[r2SCAN with HSE06 band edges] tetragonal Ca4AsPO (I4mm), As vacancy (VAs) (remark: further charges may be stable): zero phonon line (electron capture at charge +2) = 1.07 eV, relaxation energy (electron capture at charge +2) = 0.40 eV, mean phonon energy (electron capture at charge +2) = 32 meV, lower bound on the Huang Rhys factor (electron capture at charge +2) = 12.6, classical barrier to nonradiative capture (electron capture at charge +2) = 0.28 eV, emission peak if radiative (electron capture at charge +2) = 0.67 eV
[r2SCAN+U] monoclinic MnTiO3F (Cc): bulk modulus = 181 GPa
[r2SCAN+rVV10] C9H14AgN3O5 (P-1): mean electron effective mass = 17.00 electron masses
[DFT-HSE06] orthorhombic SrMgZn2F8 (strontium magnesium zinc fluoride) (Cmmm): volume = 13 Å³ per atom
[r2SCAN+rVV10] I4/mmm Mn2Au(001) on R-3m NaTlO2(10-14): shortest distance across = 1.84 Å, interface dipole = 0.358 eV
[DFT-r2SCAN] rhombohedral LaPd4CuIn2 intermetallic (R-3m): resistivity times mean free path along worst axis = 23.0 ×10⁻¹⁶ Ω m²
[DFT-r2SCAN] EuFe2As2 (I4/mmm): mean on site force constant (Eu) = 52 N/m, mean on site force constant (Fe) = 136 N/m, mean on site force constant (As) = 137 N/m
[DFT-HSE06] amorphous Ta–O (28.6 at.% Ta and 71.4 at.% O), S replacing Ta (STa) (remark: this method failed its lab check; a learned potential made the glass): standard deviation over sites of the transition level above valence band (+1/0) = 0.14 eV, standard deviation over sites of the transition level above valence band (0/-1) = 0.15 eV, standard deviation over sites of the transition level above valence band (+1/-1) = 0.12 eV